DFT (r2SCAN) predicts that Co1 Ga4 Rh5 [P4/mmm, tetragonal] has a states at the Fermi level of 0.23 per eV per atom.